Compound	Symmetry	Theory	Result
ZnHfSb	No. 129	PET-OMAD-S (machine-learned potential)	unit cell volume (Z = 2) 123.6 Å³
Y2Ni12Sb7	No. 174	r²SCAN	unit cell volume (21 atoms) 336.6 Å³
double perovskite Cs2AgSbCl6	-	HSE06	unit cell volume 1256 Å³; number of formula units Z 4
MgLa2Y	No. 123	GGA-PBEsol	unit cell volume 125.3 Å³; number of atoms in the cell 4
In2PAs	No. 6	r²SCAN	unit cell volume 324.7 Å³; number of formula units Z 3
In3Ga3AsP5	No. 6	r²SCAN+D3(BJ)	unit cell volume 579.8 Å³; number of formula units Z 2
TaPtSe4	P2/m	r²SCAN+D3(BJ)	unit cell volume 136.1 Å³; number of atoms in the cell 6
CsK4CuO2S	No. 123	PBEsol+U	unit cell volume 248.3 Å³; number of formula units Z 1